Q: What does r2SCAN+rVV10 give for orthorhombic antimony selenide [Pnma, no. 62]?
A: The total magnetic moment per formula unit is 0.00 μB.

Q: What does revPBE give for Mo₁₀K₃O₃₀ [C2/m, no. 12]?
A: The net moment is 0.00 μB/formula unit.

Q: What does r2SCAN meta-GGA give for Gd₄KO₂N₃ [P6₃/mmc, no. 194] (remark: the magnetic order is undecided)?
A: The magnetic moment is 28.0 μB per formula unit.

Task: estimate the r2SCAN+rVV10 result for Al₄BiSe₅ [Amm2, no. 38].
Answer: total magnetic moment per formula unit 0.00 μB

Task: estimate the HSE06+D3(BJ) result for VNb₂S₆ [P3̄1m, no. 162] (remark: another spin order may be lower).
Answer: total magnetic moment per formula unit 2.22 μB

Q: What does r2SCAN meta-GGA give for Fe₂AgS₃ [P2₁/c, no. 14]?
A: The magnetic moment per formula unit is 0.00 μB.

Q: What does r2SCAN meta-GGA give for PtNiTe [Pnma, no. 62]?
A: The total spin moment is 0.00 μB/formula unit.

Q: What does AM05+SOC give for Ni₉CoMn₂ [P4/mmm, no. 123]?
A: The net moment per formula unit is 13.98 μB.

Q: What does r2SCAN+rVV10 give for K₇CsSi₈ [P23, no. 195]?
A: The magnetic moment is 0.00 μB/formula unit.

Q: What does r2SCAN meta-GGA give for D88 Zr₅Si₃?
A: The total magnetic moment per formula unit is 0.00 μB.

Q: What does SCAN give for Co₃Ge₂ [P6̄m2, no. 187] (remark: other calculations of this phase find no net moment)?
A: The magnetic moment per formula unit is 2.83 μB.

Q: What does r2SCAN meta-GGA give for Cs4CdZnO4 [I222]?
A: The total magnetic moment is 0.00 μB/formula unit.

Q: What does r2SCAN meta-GGA give for A15 BeMo₃?
A: The total magnetic moment per formula unit is 0.00 μ_B.

Task: estimate the r2SCAN meta-GGA result for MoCrGe2S2 [P2/m] (remark: not the ground state).
Answer: magnetic moment 1.52 μB per formula unit

Q: What does HSE06 hybrid DFT give for Mn₅SSe₃Te [R3m, no. 160] (remark: not the ground state)?
A: The total magnetization is 25.0 μB per formula unit.

Q: What does r2SCAN meta-GGA give for Ti3RuGa2Ge3 [P21] (remark: the magnetic order is undecided)?
A: The total magnetic moment is 0.34 μB per formula unit.

Task: estimate the HSE06 hybrid DFT result for Li₂GeWO₆ [R3, no. 146].
Answer: magnetic moment 0.00 μB per formula unit

Q: What does r2SCAN meta-GGA give for Cr₄ZnCoO₈ [F4̄3m, no. 216] (remark: other calculations of this phase find no net moment)?
A: The total magnetic moment is 9.00 μB per formula unit.

Q: What does r2SCAN meta-GGA give for Cr₃MnAg₂O₈ [R3m, no. 160] (remark: another spin order may be lower)?
A: The net moment is 11.00 μB/formula unit.

Task: estimate the r2SCAN meta-GGA result for Co₅CuSe₈ [F4̄3m, no. 216].
Answer: net moment per formula unit 2.01 μB

Q: What does r2SCAN meta-GGA give for Pd₂EuKF₈ [I422, no. 97]?
A: The net moment per formula unit is 6.0 μB.

Q: What does GGA-PBEsol give for Na2Pt2B [P4/mbm]?
A: The magnetic moment is 0.00 μB/formula unit.

Q: What does r2SCAN meta-GGA give for AlSI [P2/c, no. 13]?
A: The total magnetic moment per formula unit is 0.00 μB.

Q: What does r2SCAN+rVV10 give for VSnS2Se2 [Pm] (remark: another spin order may be lower)?
A: The total spin moment per formula unit is 0.89 μB.

Task: estimate the HSE06 hybrid DFT result for Bi₂FeSr₃O₉ [P3̄m1, no. 164] (remark: another spin order may be lower).
Answer: net magnetic moment 4.58 μB/formula unit

Q: What does r2SCAN meta-GGA give for La₃Na₃K₂O₇ [P3m1, no. 156]?
A: The net magnetic moment is 0.00 μB/formula unit.

Task: estimate the GGA-PBEsol result for NiCo₅Ti₄ [P4/mmm, no. 123].
Answer: magnetic moment per formula unit 0.82 μB

Q: What does r2SCAN meta-GGA give for ThSe₂S [Pnma, no. 62]?
A: The magnetic moment per formula unit is 0.00 μB.

Task: estimate the GGA-PBEsol result for Sc₂O [P3̄m1, no. 164].
Answer: net magnetic moment 0.00 μB per formula unit

Task: estimate the SCAN+rVV10 result for Pd₅Co [P6̄2m, no. 189].
Answer: total magnetic moment per formula unit 3.95 μ_B

Q: What does GGA-PBE give for LaAlO₃ (lanthanum aluminate) [I4/mcm, no. 140]?
A: The total spin moment is 0.00 μB/formula unit.

Q: What does r2SCAN+rVV10 give for W₃CuTe₂I₃ [P1̄, no. 2]?
A: The total spin moment is 0.00 μB/formula unit.